crystal	symmetry	method	remark	alloy formation enthalpy from the Imm2 parent compounds Li3ClI2 and Li3ClBr2 [meV per atom]
triclinic Li6Cl2IBr3	P1, No. 1	PBEsol+D3	doubtful: it includes the strain energy of another functional's geometry	2.207